First-principles data

- Pd8SiP2 in C2/m: DFT-r2SCAN ratio of absorption cross-section to particle volume for a small sphere suspended in water at wavelengths of 400 to 700 nm 18 μm²/μm³, ratio of absorption cross-section to particle volume for a small sphere suspended in water at wavelengths of 700 to 1350 nm 5.5 μm²/μm³
- WMo3Se4S4 in P3m1, at a temperature of 300 K: r2SCAN+rVV10 median MFP of heat-carrying phonons 140 nm, median phonon group velocity (heat-carrying modes) 3.2 km s⁻¹, median τph (heat carriers) 34 ps
- amorphous Si0.7Sn0.3O2 on GaN: dielectric-dependent PBE0 (remark: a learned potential made the glass) calculated dielectric film band gap (Eg) 6.847 eV
- La3Ir4Ga7 in C2/m: DFT-r2SCAN unscreened plasma energy of the conduction electrons 3.25 eV, lowest bare plasma energy over all polarisations 2.25 eV, lowest plasmon energy ħω_pl 14.36 eV, −ε1/ε2 at 633 nm 0.05, absorptance averaged over the solar spectrum in the opaque limit 41 %, VLT (10 nm film) 23 %
- Ca6Co3RuO12 in R32: r2SCAN+U density 4.72 g/cm³, ΔE vs. competing phases 39 meV per atom
- 1212-type TlBa2PrCu2O7: DFT-r2SCAN electron effective mass 0.96 m₀
- Ba2AuP in R-3m: PET-MAD-S 1.6+D3(BJ) (machine-learned potential) lowest ω_opt(Γ) (< 0 if imaginary) 57.82 cm^-1
- Sr2PbHfO6 in P21/c: DFT-r2SCAN Vzz at the Hf nucleus 2.49 ×10²¹ V/m², electric field gradient asymmetry η at the hafnium nucleus 0.52, magnitude of CQ(Hf) 203 MHz, highest NQR transition frequency for Hf 42.3 MHz
- PdRhTe in Pnma: DFT-r2SCAN stiffness matrix element C11 207 GPa, stiffness matrix element C12 92.2 GPa, stiffness matrix element C13 122 GPa, stiffness matrix element C22 171 GPa, stiffness matrix element C23 143 GPa, stiffness matrix element C33 209 GPa
- Ba2Pd3AuGe4 in P-4m2: DFT-r2SCAN ρ × λ (worst axis) 49.1 ×10⁻¹⁶ Ω m²
- C4H7CdN3O6S in P-1: r2SCAN+rVV10 minimum Cd–O interatomic distance 2.31 Å
- RaAgO2 in P4/mmm: DFT-r2SCAN mean Ag Bader volume 18.4 Å3, mean Ra Bader volume 26.0 Å3, mean O Bader volume 13.5 Å3
- Cd2Sn2Sb3P in C2: HSE06 + SOC Seebeck coefficient α without doping (third most conductive axis, T = 300 K) -414 uV/K, Seebeck coefficient α without doping (third most conductive axis, T = 600 K) -206 uV/K, Seebeck coefficient α without doping (third most conductive axis, T = 900 K) -146 uV/K
- Bi2Sb2S3 in R-3m: HSE06 + SOC undoped electrical conductivity over relaxation time at 300 K 0.073 ×10¹⁸ per Ω m s, undoped electrical conductivity over relaxation time at 600 K 1.4 ×10¹⁸ per Ω m s, undoped electrical conductivity over relaxation time at 900 K 4.7 ×10¹⁸ per Ω m s
- Cs2NaMnF6 in C2/m: r2SCAN+U magnetic moment per atom 0.4 μB per atom
- Zr3CoIr2Ga2Al in Amm2: DFT-r2SCAN Vzz at the Co nucleus 11.9 ×10²¹ V/m², electric field gradient asymmetry η at the cobalt nucleus 0.14, magnitude of CQ(Co) 121 MHz, highest NQR transition frequency for Co 25.8 MHz, Vzz at the Ga nucleus 3.55 ×10²¹ V/m², electric field gradient asymmetry η at the gallium nucleus 0.34
- BaIr4In2Sn4 in I-42m: DFT-r2SCAN bulk modulus divided by modulus of rigidity 1.70, P-wave velocity VP 4.46 km s⁻¹, shear wave velocity 2.56 km s⁻¹, mean sound velocity vm 2.84 km s⁻¹, ΘD 301 K, minimum lattice contribution to the thermal conductivity 0.67 W/m·K
- VBr2 in P-3m1: r2SCAN+U+rVV10 rms vibrational amplitude of vanadium along a single axis at T = 298 K 0.108 Å, rms vibrational amplitude of bromine along a single axis at T = 298 K 0.112 Å
- I4/mcm TlInTe2(110) on P63/mmc MoTe2(0001): r2SCAN+rVV10 with HSE06 band edges valence band step from the substrate to the film 0.541 eV, conduction band step from the substrate to the film 0.246 eV
- Ga4SnS7 in Pc, sulfur vacancy, Wyck. 2a, frac. coords. 0.36 0.42 0.69: r2SCAN with HSE06 band edges (2+/0) defect level above the top of the valence band 0.80 eV, (2+/0) defect level below the bottom of the conduction band 2.45 eV, (0/−) defect level above the top of the valence band 2.44 eV, (0/−) defect level below the bottom of the conduction band 0.80 eV, (−/2−) defect level above the top of the valence band 2.51 eV, (−/2−) defect level below the bottom of the conduction band 0.73 eV
- NaYMg4Se6 in P-3m1, temperature: 300, mass of: Na, mass: 39.1: Boltzmann equation in PET-MAD, on a structure that the potential relaxed and DFT didn't, with Na's mass set to 39.1 relative coherence contribution to the lattice thermal conductivity at 300 K (BTE, machine-learned potential, mass of one element modified) 2.00 %, proportion of heat-carrying phonon scattering due to 4-phonon interactions at 300 K (Peierls-Boltzmann equation, machine-learning force field, one element assigned a different mass) 16.0 %, phonon mean free path at 50% cumulative lattice thermal conductivity at 300 K (BTE, machine-learning potential, one element's mass changed) 28.6 nm, a-axis lattice thermal conductivity at 300 K (BTE, machine-learned potential, atomic mass of one element modified) 7.48 W/m·K, b-axis lattice thermal conductivity κ_lat at 300 K with mass substitution on one element (machine-learned interatomic potential, phonon BTE) 7.48 W/m·K, lattice thermal conductivity along the c axis at 300 K (BTE, machine-learning potential) with the atomic mass of one element changed 2.45 W/m·K
- SrC2 in P3121: HSE06 with spin-orbit coupling where it matters, at 300 K conduction-band DOS effective mass from HSE06 1.35 m₀
- Ba3ZnGa in Cmcm: PBEsol with the coupling to phonons γ 9.83 mJ/(mol K²)
- InAlO3 in Pnma, at a temperature of 600 K: DFT-r2SCAN 100 × F_cubic/F_harmonic at classical thermal displacements 17, percentage contribution of four-phonon processes to the scattering of heat-carrying phonons 13, percentage contribution of tunneling to thermal conductivity 23